Simulation summary

formula & space group & system & theory & remark & result \\
\hline
Gd$_3$Au$_3$Bi$_4$ & I$\bar{4}$3d, cubic & - & r²SCAN+rVV10 & - & Pugh's ductility index (B/G) 2.04; P-wave velocity V$_P$ 3.29 km s⁻¹; transverse wave speed c$_T$ 1.79 km s⁻¹; mean sound speed 2.00 km s⁻¹; Debye temperature (Θ$_D$) 201 K; minimal lattice thermal conductivity (k$_{min}$) 0.44 W/(m K) \\
Pt$_2$HfGe & Cmcm, orthorhombic & - & r2SCAN meta-GGA & - & unscreened plasma energy of the conduction electrons 4.02 eV; smallest eigenvalue of the unscreened plasma frequency tensor 2.57 eV; lowest volume plasmon energy E$_p$ 17.59 eV; absorptance averaged over the solar spectrum in the opaque limit 50 %; visible light transmission (VLT) through a 10 nm film 20 %; bandwidth of hyperbolic dispersion 0.25 eV \\
orthorhombic dicobalt phosphide & - & - & r2SCAN meta-GGA & - & N(E$_F$) 0.25 per eV per atom \\
K$_4$CrPu$_3$S$_8$ & R$\bar{3}$m, rhombohedral & - & r²SCAN+rVV10 & - & ab-plane effective electron mass 1.3 m0; conduction-band effective mass along c 2.7 m0 \\
LiCeCu$_2$P$_2$ & P$\bar{3}$m1, trigonal & - & r2SCAN meta-GGA & - & interband part of Im ε(ω) at a photon energy of 3 eV 11; interband part of Im ε(ω) at a photon energy of 5 eV 9.6 \\
GeTa$_3$(PO$_4$)$_6$ & R3, rhombohedral & - & r²SCAN shifted to the HSE06 gap & - & calculated absorption onset relative to the band gap 0.01 eV; photon energy hν at the 10 per micron onset of direct absorption 0.74 eV; 589 nm absorption coefficient due to k-conserving transitions 0.00 per μm \\
Cd$_2$NiF$_6$ & P4$_2$/mnm, tetragonal & - & r²SCAN+U & - & average spin moment per Ni atom including induced moments 2 μB \\
fluorite calcium fluoride & - & La$_{Ca}$-O$_{F}$ complex & HSE06 hybrid DFT & the host may rearrange around La_Ca–O_F(+2); shallow levels aren't counted & upper limit of the stable charge-state range 2 e \\
LaPdPtZn$_2$ & Imm2, orthorhombic & - & r2SCAN meta-GGA & - & real permittivity ε′ at 633 nm -4.5; imaginary part of the dielectric function at 633 nm 14 \\
MoSeS$_3$Cl & P$\bar{1}$, triclinic & - & r²SCAN+rVV10 & - & effective mass of electrons 1.20 m0 \\
Zr$_6$RhPt & I4/mmm, tetragonal & - & r2SCAN meta-GGA & - & absorption cross section per particle volume (C$_{abs}$/V) for a small sphere immersed in water, 400 to 700 nm 16 μm²/μm³; absorption cross section per particle volume (C$_{abs}$/V) for a small sphere immersed in water, 700 to 1350 nm 3.7 μm²/μm³ \\
HfAuIn & F$\bar{4}$3m, cubic & - & DFT (PBEsol) & - & C$_{44}$ 69.00 GPa; isotropic Poisson ratio (VRH) 0.301; polycrystalline longitudinal sound velocity 4.039 km s⁻¹; speed of sound (shear waves, polycrystal) 2.155 km s⁻¹; Debye temperature from elastic wave velocities 256.7 K \\